DFT results

According to HSE06 + spin-orbit coupling, electrons as charge carriers in AgGaOS in No. 14 has a largest ratio of power factor to scattering time at 600 K with a thermopower of at least 100 μV/K in magnitude of 6.5 ×10¹⁰ W/(m K² s) and a largest ratio of power factor to scattering time at 900 K with a thermopower of at least 100 μV/K in magnitude of 13 ×10¹⁰ W/(m K² s).
According to r2SCAN, Ba2Co2As2N in No. 2 has a 5d-projected local density of states at the Fermi level per eV per barium atom of 0.15, a 3d-projected local density of states at the Fermi level per eV per cobalt atom of 0.66, a 4s-projected local density of states at the Fermi level per eV per arsenic atom of 0.010, a 4p-projected local density of states at the Fermi level per eV per arsenic atom of 0.22 and a 2p-projected local density of states at the Fermi level per eV per nitrogen atom of 0.17.
According to r2SCAN, La6N2Se3S in C2/m has an unscreened Drude plasma frequency ħω_p of 2.96 eV, a minimum unscreened plasma energy over polarizations of 2.20 eV, a lowest bulk plasmon energy of 1.94 eV, an above-plasmon transparency window width of 0.00 eV, a solar-weighted absorptance of an optically thick sample of 57 % and a daylight transmission at 10 nm thickness of 83 %.
According to r2SCAN+rVV10 shifted to the HSE06 gap, YAg3Te3 in No. 148 has a n_⊥c (λ = 589 nm) of 3.68 and a refractive index along the c axis at 589 nm of 4.15.
At the r2SCAN + spin-orbit coupling level, Ba2MnTeO6 in Fm-3m shows a MAE density of -0.080 MJ/m³ and a MAE of -0.070 meV per magnetic atom.
At the r2SCAN+U level, BaLaMnNbO6 in No. 1 shows a shear modulus of 61.6 GPa, a modulus of elasticity in tension of 161 GPa, a Poisson's ratio σ of 0.31, a density of 6.31 g/cc, a bulk modulus (K) of 137 GPa and an elastic anisotropy index Aᵁ of 0.23.
At the r2SCAN+rVV10 level, Hg2UF6 in No. 162 shows an absorption cross section per particle volume (C_abs/V) for a small sphere immersed in water, 400 to 700 nm of 4.5 μm²/μm³ and an absorption cross section per particle volume (C_abs/V) for a small sphere immersed in water, 700 to 1350 nm of 24 μm²/μm³.
At the DD-RSH-CAM level, H_i in Aurivillius-phase Bi2W2O9 in No. 60 (remark: further charges may be stable) shows a (+/-) level relative to the valence band maximum of 3.48 eV and a (+/-) level's depth below the conduction band minimum of 0.70 eV.